DFT results

Formula & Space group & Functional & Energy above the ground-state hull [meV/atom] & Cohesion energy [eV/atom] & Mass per unit volume [g/cm³] & SOC-corrected formation energy [eV/atom] \\
\hline
NaP2S6Sb & P2_1 & r²SCAN & 5 & 3.33 & 2.79 & -0.520 \\
Na3Li3MgI8 & R-3m & r2SCAN+rVV10 & 8 & 2.82 & 4.03 & -1.356 \\